At the HSE06 (on a learned potential's structures, which DFT didn't relax again where its forces were small, with any size correction from that potential's own relaxations, and in HSE06's lattice) level, Ga3GeCN3 (Pm) shows a HSE06 migration barrier of interstitial Cu along the lowest-energy path of 0.861 eV.